Simulation summary

| Formula | Symmetry | Functional | Result |
|---|---|---|---|
| L10 FeNi | P4/mmm | EAM (force field) | cell volume 20.64 Å³; number of formula units Z 1 |
| monoclinic Ag$_3$FeCl$_2$F$_6$ | C2/m | r2SCAN+U | cell volume 386.2 Å³; number of atoms in the cell 24; volume per atom 16.09 Å³ |
| tetragonal strontium platinum phosphide (SrPt$_3$P) | I4mm | r2SCAN | cell volume (Z = 2) 183.1 Å³; volume per atom 18.31 Å³ |
| tetragonal silver copper gallium oxide (AgCu$_2$GaO$_4$) | I$\bar{4}$2m | HISS | cell volume 185.3 Å³; number of formula units Z 2 |
| anticotunnite Li$_2$S | - | PBEsol | cell volume (12 atoms) 168.4 Å³ |
| Sc4P3Se | I4/mmm | SevenNet-0 (machine-learned potential) | cell volume (16 atoms) 308.9 Å³; volume per atom 19.31 Å³ |
| tetragonal intermetallic SrAg$_2$Sn$_2$ | I4/mmm | LDA | cell volume (10 atoms) 238.7 Å³ |
| orthorhombic Ga$_4$NAs$_2$Sb | Fmm2 | r2SCAN | cell volume (Z = 4) 654.6 Å³; volume per atom 20.46 Å³ |
| tetragonal yttrium gallium antimonide (Y$_2$GaSb$_4$) | P$\bar{4}$m2 | r2SCAN | cell volume 191.1 Å³; number of atoms in the cell 7 |
| Ag2WTe4 | I-42m | r2SCAN+rVV10 | cell volume (14 atoms) 436.4 Å³; volume per atom 31.17 Å³ |
| monoclinic Sr$_2$Ca$_2$Mg$_2$Sb$_3$As | Cm | r2SCAN | cell volume (20 atoms) 614.5 Å³ |
| wurtzite HgSe | - | r2SCAN | cell volume 118.9 Å³; number of atoms in the cell 4 |
| cubic zinc lead telluride (ZnPb$_3$Te$_4$) | P$\bar{4}$3m | TM | cell volume 331.9 Å³; number of formula units Z 1 |
| triclinic (C$_6$H$_{13}$N$_2$)(H$_2$AsO$_4$)·H$_2$O | P$\bar{1}$ | r2SCAN+rVV10 | cell volume 497.2 Å³; number of formula units Z 2 |
| tetragonal PbSnO$_2$S | P4/mmm | SevenNet-0 (machine-learned potential) | cell volume (Z = 1) 86.96 Å³ |
| trigonal titanium oxide (TiO$_2$) | P3$_2$21 | PBE | cell volume 181.5 Å³; number of formula units Z 3 |
| tetragonal Mn$_4$SiO$_{10}$ | P4$_2$/mnm | r2SCAN+U | cell volume (Z = 2) 268.2 Å³ |
| layered LiRhO$_2$ | - | PBE | cell volume (hexagonal axes, Z = 3) 116.6 Å³ |
| Pb2Sn4TeSSe4 | Cmmm, #65 | MACE-MPA-0 (machine-learned potential) | cell volume 698.5 Å³; number of formula units Z 2 |
| trigonal magnesium zinc oxide (MgZnO$_2$) | P3$_1$21 | r2SCAN+rVV10 | cell volume 226.6 Å³; number of atoms in the cell 24; volume per atom 9.440 Å³ |
| rutile PdO$_2$ | - | HSE06 | cell volume 62.22 Å³; number of formula units Z 2; volume per atom 10.37 Å³ |
| orthorhombic intermetallic HfCu$_2$Ni | Pmn2$_1$ | PBEsol | cell volume 106.0 Å³; number of formula units Z 2 |
| HfTi3Si4 | Pmc21 | PBE | cell volume (16 atoms) 249.4 Å³; volume per atom 15.59 Å³ |
| W2Ru4IrPt | Amm2 | LDA | cell volume 221.6 Å³; number of formula units Z 2; volume per atom 13.85 Å³ |